Within HSE06 + spin-orbit coupling, a Ge0.875Si0.125/Si heterostructure grown on Si0.75Ge0.25(110) is found to have a conduction band step from Ge0.875Si0.125 to Si of -0.317 eV, a valence band step from Si to Ge0.875Si0.125 of 0.821 eV, a computed band gap of Ge0.875Si0.125 of 0.549 eV and a computed band gap of Si of 1.05 eV.
SrPd4In (F-43m, No. 216) was studied in DFT-r2SCAN, where its shortest Pd–Pd distance equals 2.70 Å, its nearest-neighbour Pd–In distance equals 3.18 Å and its nearest-neighbour Sr–Pd distance equals 3.18 Å.
YPtPdIn (P63mc) was studied in DFT-PBEsol, where its V/N equals 19.7 Å³/atom.
HfTiWAl2Ga (P2/m) (2 + 2 superlattice) was studied in DFT-r2SCAN, where its formation energy per atom equals -0.35 eV per atom.
Within r2SCAN+rVV10 shifted to the HSE06 gap, Ca2SbAt (R-3m, No. 166) is found to have a computed absorption onset energy minus bandgap of 0.25 eV, an E_onset (direct absorption, α = 10/μm) of 2.32 eV, an α_dir(589 nm) of 3.9 per μm and a η_max of an ideal 0.5 μm thick solar cell (direct transitions only) of 22.6 %.
CsRb2BO3 (Pmmn, No. 59) was studied in DFT-r2SCAN, where its valence-band separation Ev1 − Ev2 equals 0.00 eV.
Within DFT-r2SCAN, MnCo5Ge3 (P6_3/mcm, No. 193) is found to have a computed band-gap energy of 0.00 eV.
Within DFT-r2SCAN, Ba2Al7Sn (P-4m2, No. 115) is found to have a resistivity × MFP, worst axis of 109 ×10⁻¹⁶ Ω m².
Ta2Nb2CN (P3m1, No. 156) was studied in SOGGA, where its formation energy per atom equals -0.81 eV per atom.
MoGeO2 (R-3m, No. 166) (-3% strain applied along the [11-20] axis) was studied in HSE12s, where its DOS within ~0.2 eV of EF equals 0.281 states/eV per atom, its average vF equals 6.769 10⁵ m/s and its uniaxial stress (tension positive) equals -5.960 GPa.
SrCoO3 (Pna21) was studied in r2SCAN+U (remark: without LO-TO splitting), where its highest phonon wavenumber at q = 0 (without LO–TO splitting) equals 674 cm⁻¹.
AlSbO4 (aluminum antimonate) (I4_1md, No. 109) was studied in DFT-r2SCAN, where its square root of the per-axis mean-square displacement (MSD) of Al at 0 K equals 0.043 Å, its square root of the per-axis mean-square displacement (MSD) of Sb at 0 K equals 0.027 Å and its square root of the per-axis mean-square displacement (MSD) of O at 0 K equals 0.050 Å.
Within phonons at Γ and the response to a field (r2SCAN), Cd2SiS4 (I-4) (temperature: 600, bands: hse06, carriers: electrons, doping: 19) is found to have a static dielectric constant used in AMSET of 8.8 and an effective energy of the polar optical phonons of 30 meV.
O vacancy in α-quartz-type GaAsO4 (P3121) (site 6c at 0.1 0.7 0.79) was studied in r2SCAN with HSE06 band edges (remark: further charges may be stable), where its zero-phonon energy for electron capture at a centre of charge +2 equals 2.71 eV and its classical barrier for nonradiative electron capture in the +2 charge state equals 0.08 eV.
Within DFT-r2SCAN, K2ThCu2S4 (C2/m, No. 12) (under 6 GPa) is found to have a V/N of 20.8 Å³/atom.
Within r2SCAN+U, distorted infinite-layer CaFeO2 is found to have a conduction-band effective mass parallel to the ab plane of 0.73 m0 and an electron effective mass along [001] of 0.37 m0.
Within DFT-r2SCAN, Ag5Ga3 (Pmm2, No. 25) is found to have an Im ε_inter at ħω = 0.5 eV of 116, an Im ε_inter at ħω = 0.75 eV of 60, an Im ε_inter at ħω = 1 eV of 49, an Im ε_inter at ħω = 1.25 eV of 37, an Im ε_inter at ħω = 1.5 eV of 26 and an Im ε_inter at ħω = 2 eV of 15.
Within DFT-r2SCAN, SrCoZn (Imma, No. 74) is found to have a Fermi-level density of states of 0.38 per eV per atom.
Within r2SCAN+rVV10, CsNa2Pb2Br7 (I4/mmm, No. 139) is found to have a V/N of 34.3 Å³/atom.
Within r2SCAN+rVV10, KTlAgI3 (P2_1/m, No. 11) is found to have an energy above the convex hull of 33 meV atom⁻¹, an energy of cohesion of 2.67 eV per atom, a crystallographic density Dx of 5.13 g/cc and a formation energy per atom including spin-orbit coupling of -0.834 eV per atom.
Fr2InBr5 (I4mm, No. 107) was studied in r2SCAN+rVV10, where its electron effective mass equals 0.51 m0.
Zr9W4B (P6_3/mmc, No. 194) was studied in DFT-r2SCAN, where its average net Bader charge per Zr atom equals 0.91 e, its average net Bader charge per W atom equals -1.47 e and its average net Bader charge per B atom equals -2.26 e.
CsTlIrF6 (P312, No. 149) was studied in r2SCAN shifted to the HSE06 gap, where its RI (long-wavelength limit) equals 1.60, its ion-clamped dielectric constant equals 2.58, its 589 nm refractive index equals 1.42, its long-wavelength refractive-index anisotropy equals 0.091, its birefringence at 589 nm equals 0.217 and its E_onset (direct absorption, α = 1/μm) equals 1.95 eV.
Within optB88-vdW, tetragonal GeS2 (I-42d) is found to have a computed minimum vertical band gap of 2.676 eV.